Task: estimate the r2SCAN+U result for Na2Fe(SO4)2·4H2O (space group P2_1/c, #14).
Answer: electrons per atom (filled shells, O 2p) 5.0 and band centre from the valence band top (filled shells, O 2p) -4.82 eV

Task: estimate the DFT-r2SCAN result for CuPd2Se2 (space group Ibam, #72).
Answer: electrons per atom (filled shells, Cu 3d) 9.7, band centre from the Fermi level (filled shells, Cu 3d) -3.27 eV, electrons per atom (filled shells, Pd 4d) 9.2, band centre from the Fermi level (filled shells, Pd 4d) -2.97 eV, electrons per atom (filled shells, Se 4p) 4.4 and band centre from the Fermi level (filled shells, Se 4p) -4.58 eV

Q: What does DFT-r2SCAN give for RhAg2Ga8 (space group C2/m)?
A: The electrons per atom (filled shells, Ga 4p) is 2.0 and the band centre from the Fermi level (filled shells, Ga 4p) is -4.06 eV.

Task: estimate the DFT-r2SCAN result for Rh3Zn2Ge2 (space group R-3m, #166).
Answer: electrons per atom (filled shells, Rh 4d) 8.5, band centre from the Fermi level (filled shells, Rh 4d) -2.81 eV, electrons per atom (filled shells, Zn 3d) 10, band centre from the Fermi level (filled shells, Zn 3d) -7.18 eV, electrons per atom (filled shells, Ge 4s) 1.4 and band centre from the Fermi level (filled shells, Ge 4s) -9.57 eV

Task: estimate the r2SCAN+rVV10 result for Pd2PtTe6 (space group C2/m, #12).
Answer: electrons per atom (filled shells, Pd 4d) 9.1, band centre from the Fermi level (filled shells, Pd 4d) -4.01 eV, electrons per atom (filled shells, Pt 5d) 8.8, band centre from the Fermi level (filled shells, Pt 5d) -4.25 eV, electrons per atom (filled shells, Te 5s) 1.9 and band centre from the Fermi level (filled shells, Te 5s) -11.63 eV

Task: estimate the DFT-r2SCAN result for La11Ni4In9 (space group Cmmm, #65).
Answer: electrons per atom (filled shells, In 5s) 1.2, band centre from the Fermi level (filled shells, In 5s) -5.46 eV, electrons per atom (filled shells, In 5p) 2.0 and band centre from the Fermi level (filled shells, In 5p) -1.63 eV

Task: estimate the r2SCAN+rVV10 result for Ba2InTe4 (space group P-1, #2).
Answer: electrons per atom (filled shells, Ba 5p) 6.0, band centre from the valence band top (filled shells, Ba 5p) -13.08 eV, electrons per atom (filled shells, In 5s) 1.1, band centre from the valence band top (filled shells, In 5s) -5.95 eV, electrons per atom (filled shells, In 5p) 1.8 and electrons per atom (filled shells, Te 5s) 1.8

Q: What does DFT-r2SCAN give for Y2InGe2 (space group P4/mbm, #127)?
A: The electrons per atom (filled shells, Ge 4s) is 1.3, the band centre from the Fermi level (filled shells, Ge 4s) is -8.99 eV, the electrons per atom (filled shells, Ge 4p) is 2.9 and the band centre from the Fermi level (filled shells, Ge 4p) is -3.12 eV.

Q: What does r2SCAN+rVV10 give for CaZrSb2 (space group R-3m, #166)?
A: The electrons per atom (filled shells, Zr 4d) is 2.9, the band centre from the Fermi level (filled shells, Zr 4d) is -2.46 eV, the electrons per atom (filled shells, Sb 5s) is 1.7, the band centre from the Fermi level (filled shells, Sb 5s) is -9.22 eV, the electrons per atom (filled shells, Sb 5p) is 4.2 and the band centre from the Fermi level (filled shells, Sb 5p) is -2.37 eV.

Q: What does DFT-r2SCAN give for EuNbO3 (space group Imma, #74)?
A: The electrons per atom (filled shells, O 2p) is 4.9 and the band centre from the Fermi level (filled shells, O 2p) is -6.28 eV.

Q: What does r2SCAN+rVV10 give for C10H14CoN2O10P2 (space group P2_1/c, #14)?
A: The electrons per atom (filled shells, C 2p) is 2.6, the band centre from the valence band top (filled shells, C 2p) is -5.89 eV, the electrons per atom (filled shells, P 3p) is 1.2, the band centre from the valence band top (filled shells, P 3p) is -7.09 eV, the electrons per atom (filled shells, O 2p) is 4.9 and the band centre from the valence band top (filled shells, O 2p) is -4.82 eV.

Q: What does r2SCAN+rVV10 give for C18H30N4O8S2 (space group P-1, #2)?
A: The electrons per atom (filled shells, N 2p) is 3.3, the band centre from the valence band top (filled shells, N 2p) is -5.68 eV, the electrons per atom (filled shells, S 3p) is 2.7 and the band centre from the valence band top (filled shells, S 3p) is -4.75 eV.